DFT results

Calculations on Ga<sub>4</sub>In<sub>2</sub>O<sub>9</sub>(010) (P-1, #2) with r2SCAN+rVV10 yield a surface ionization energy (IE) calculated with a semilocal XC functional of 6.90 eV and a surface χ (semilocal DFT) of 4.40 eV.